DFT results

r2SCAN+rVV10 gives YP (100) on Ba2ZnO3 (001) a shortest distance across of 2.19 Å and an interface dipole of 1.56 eV. r2SCAN+rVV10 gives PtSn2 (110) on NdRhO3 (100) a shortest distance across of 2.05 Å and an interface dipole of -0.17 eV. r2SCAN+rVV10 predicts that P-6m2 WN(0001) on R-3m Sr3V2O8(0001) has a shortest distance across of 2.13 Å and an interface dipole of 4.72 eV. r2SCAN+rVV10 predicts that Pnma Co2Si(101) on I41/amd ScVO4(101) has a shortest distance across of 1.78 Å and an interface dipole of 1.33 eV. r2SCAN+rVV10 predicts that Pm-3n Mo3Ga(110) on Imma Ca3GeO(121) has a shortest distance across of 2.37 Å and an interface dipole of 2.11 eV. r2SCAN+rVV10 gives TmMg (110) on HfSiO4 (101) a shortest distance across of 2.19 Å and an interface dipole of 1.76 eV. r2SCAN+rVV10 gives Nb4O5 (201) on WSe2 (0001) a shortest distance across of 2.69 Å. r2SCAN+rVV10 predicts that TaNi2 (112) on GeS (100) has a shortest distance across of 2.16 Å and an interface dipole of -0.41 eV.